Crystal; Symmetry; System; experiment; Theory; Remark; Static permittivity
ZnSiN2; R3m; -; -; GGA-PBE; doubtful; 11.4
AuSc2GeTe5; P2/m; -; -; r2SCAN+rVV10; -; 42.6
SnGe2Si3N8; C2/m; -; -; GGA-PBEsol; doubtful; 15.9
KLi3PbO4; P-1; -; -; r²SCAN; -; 9.7
ScAlIn2N4; P2/m; (001) plane strained biaxially by +2%; -; GGA-PBE; doubtful; 107.7
WTe2O7; Pmn21; -; -; r2SCAN+D4; -; 16.9
Ga2Al2SnO8; C2/m; -; -; r²SCAN; -; 9.0
AlTaO4; I41md; -; -; r²SCAN; -; 29.5
Cs3LaI4Br2; P21/c; -; -; r2SCAN+rVV10; -; 7.4
Li3AuSe2; R-3c; -; -; r2SCAN+rVV10; -; 11.0
K3ScV2O8; P-3m1; -; -; r²SCAN; -; 12.4
TiO2; P3221; (11-20) plane strained biaxially by -1.2%; unstrained TiO2 (rutile, P42/mnm): static permittivity 100 (298 K); GGA-PBEsol; -; 8.1
K2MgH4; I4/mmm; -; -; r²SCAN; -; 7.2
AgSCN; P63mc; -; -; r²SCAN; -; 6.2
KVO3; Pbcm; -; static permittivity 9.5 (single crystal, along Z); r²SCAN; -; 12.1
Sr2BiNbO6; R3; -; -; r²SCAN; -; 32.7
Ca3PbF8; Pm-3m; -; -; HSE; -; 11.1
Ga2O3; Cmc21; -; Ga2O3 (C2/m): static permittivity 10 (approximate); r2SCAN+rVV10; -; 7.1
SrCeO3; P3m1; -4.5% biaxial strain in the (0001) plane, other dimensions held; -; GGA-PBE; -; 18.9
K2NbSbO6; R-3m; -; -; r²SCAN; -; 60.2
Al2TeSe; R3m; -; -; PBE+D3(BJ); doubtful; 9.5
Sr2PdTiO6; C2/m; -; -; GGA-PBEsol; -; 42.6
orthorhombic CaCl2; Pnnm; -; static permittivity 10.5 (deformed rutile); PW91; -; 7.2
Ba4ICl7; Pm; -; -; r²SCAN; -; 10.8
RhPSe; P213; -; -; r²SCAN; -; 20.6
PbNb2O6; C2/c; -; PbNb2O6 (phase not stated): static permittivity 225 (ceramic); r²SCAN; -; 49.5
TiOF2; Pm; -; -; HSE; -; 16.2
hexagonal LiO; -; (0001)-plane biaxial strain: +1.5%, cell clamped out of plane; -; GGA-PBEsol; -; 9.8
rock-salt AgCl; -; -; static permittivity 11.2 (298 K); r²SCAN; -; 11.0
Ga5AlP6; C222; -; -; GGA-PBEsol; -; 12.3
LiBeF3; C2/c; -; -; r2SCAN+rVV10; -; 5.8
Cd2P2O7; C2/m; -; -; r²SCAN; -; 8.8